Computed values

formula; symmetry; method; result
chalcopyrite MgSiAs2; -; SevenNet-l3i5 (machine-learned potential); cell volume V (16 atoms) 385.6 Å³
C10H6As4Te4; Fmmm, no. 69; r2SCAN+D3(BJ)-ATM; "cell volume V (96 atoms) 1881 Å³; volume per atom 19.60 Å³"
D019 Ti3Sn; -; PET-OMat-S (machine-learned potential); "cell volume V (Z = 2) 144.3 Å³; volume per atom 18.04 Å³"
Hf2InO; R3m; hybrid DFT (HSE06); "cell volume V (hexagonal axes) 201.5 Å³; number of formula units Z 3"
SnSi3; P-6m2, no. 187; DFT (LDA); "cell volume V 180.2 Å³; number of formula units Z 2"
MgO; Fm-3m; rigid-ion Morse (force field); "cell volume V 76.24 Å³; number of atoms in the cell 8; volume per atom 9.530 Å³"
Zr2TaOs5B2; P4/mbm; DFT (r2SCAN); cell volume V (Z = 2) 281.6 Å³
Sr6MgTh6F30; R-3, no. 148; r2SCAN+rVV10; "cell volume V (hexagonal axes) 1939 Å³; number of atoms in the cell 129; volume per atom 15.03 Å³"
rocksalt RbF; -; DFT-PBEsol; "cell volume V 176.3 Å³; number of atoms in the cell 8"
Al4AsSb3; P3m1; PET-MAD-S 1.6 (machine-learned potential); cell volume V (8 atoms) 222.9 Å³
TlAg2AuBr8; P-1, no. 2; r2SCAN+rVV10; cell volume V (Z = 1) 353.9 Å³
CdZnSSe; P3m1; Stillinger-Weber (force field); "cell volume V 94.39 Å³; number of formula units Z 1"
Nb2SiP3; P-4m2, no. 115; DFT (r2SCAN); "cell volume V 90.42 Å³; number of atoms in the cell 6"
TaNbCo3Cu; R3m, no. 160; DFT (LDA); "cell volume V (hexagonal axes) 218.5 Å³; number of formula units Z 3"
HgCr2S4; Fd-3m; DFT (LDA); "cell volume V 1009 Å³; number of formula units Z 8"
B12PbSn; P4/mmm, no. 123; DFT-PBE; cell volume V (14 atoms) 149.4 Å³
α-CdSO4; -; DFT (r2SCAN); cell volume V (12 atoms) 147.0 Å³
Li7CaCo10Al12; Amm2; DFT (r2SCAN); cell volume V (Z = 2) 873.6 Å³
tetragonal HfO2; -; SevenNet-l3i5 (machine-learned potential); cell volume V (Z = 2) 67.51 Å³
Ta6SnAu; Pm-3, no. 200; PET-MAD-S 1.6 (machine-learned potential); "cell volume V (8 atoms) 143.7 Å³; volume per atom 17.96 Å³"
rhombohedral LaAlO3; R-3c; r2SCAN+rVV10; "cell volume V (hexagonal axes, Z = 6) 324.3 Å³; volume per atom 10.81 Å³"
Cu2NiSb; Fm-3m, no. 225; optB88-vdW; "cell volume V 232.7 Å³; number of formula units Z 4"
TaNiAs; P63/mmc, no. 194; DFT-PBEsol; "cell volume V 85.50 Å³; number of atoms in the cell 6"
AgI; F-43m, no. 216; r2SCAN+rVV10; "cell volume V 278.8 Å³; number of formula units Z 4"
AlBAs2; I-42d; hybrid DFT (HSE06); "cell volume V (Z = 4) 285.1 Å³; volume per atom 17.82 Å³"
MgZn5Ga2; Immm, no. 71; DFT (r2SCAN); "cell volume V 267.2 Å³; number of atoms in the cell 16"
K2CaGeCl6; Fm-3m, no. 225; r2SCAN+rVV10; "cell volume V (40 atoms) 1166 Å³; volume per atom 29.16 Å³"
CsLaTe2; R-3m; SevenNet-0 (machine-learned potential); "cell volume V (hexagonal axes) 529.8 Å³; number of atoms in the cell 12; volume per atom 44.15 Å³"
NaTl2MnF6; I4/mmm, no. 139; r2SCAN+U; "cell volume V 302.6 Å³; number of atoms in the cell 20; volume per atom 15.13 Å³"
Cd3Zn3S2Te4; P3m1, no. 156; hybrid DFT (HSE06); "cell volume V (12 atoms) 346.0 Å³; volume per atom 28.83 Å³"
ZnCNi3; Pm-3m; DFT (LDA); "cell volume V 50.11 Å³; number of formula units Z 1"
TaFe2Rh; Fm-3m, no. 225; DFT (r2SCAN); cell volume V (16 atoms) 222.9 Å³